Simulation summary

When LAU-type SiO2 with 0 S bridges is calculated with the DFT code (rVV10), the volumetric elastic modulus is 37.7 GPa, the ε$_{s}$ is 3.37 and the H$_{2}$O binding energy is 35.0 kJ/mol.